## BiCdO₂I (space group Cc)
r²SCAN+rVV10 results
total spin moment: 0.00 μB per formula unit